{"formula": "Ti₃NiIr₂GaAl₂", "sg": "Amm2", "xc": "r²SCAN", "electrons per atom (filled shells, Ti 3d)": 2.8, "band centre from the Fermi level (filled shells, Ti 3d) [eV]": -2.34, "electrons per atom (filled shells, Ni 3d)": 8.9, "band centre from the Fermi level (filled shells, Ni 3d) [eV]": -2.35, "electrons per atom (filled shells, Ir 5d)": 8.0, "band centre from the Fermi level (filled shells, Ir 5d) [eV]": -3.50}